Simulation summary

r²SCAN gives Pt5Zn (C2/m, no. 12) a NN Pt–Zn separation of 2.68 Å and a Pt–Pt nearest-neighbor distance of 2.73 Å.

r²SCAN predicts that cotunnite HfO2 (under biaxial strain of +1.2% in the (001) plane) has a longest Hf bond length in the first coordination shell of 2.572 Å and an εzz (z normal to the (001) plane) of -0.988 %.

r2SCAN+rVV10 with HSE06 band edges predicts that the Sb_Te defect in Al2Te5 (C2/m, no. 12) (2a site (0, 0, 0), most favorable growth conditions for the defect) has an E_f(q = +1, EF = E_VBM) of 0.23 eV, an E_f(q = 0, EF = E_VBM) of 0.75 eV and an E_f(q = -1, EF = E_VBM) of 1.58 eV.

r2SCAN+rVV10 predicts that C14H12N6O6Zn (P21/c, no. 14) has an energy separation between the two highest valence bands of 0.00 eV.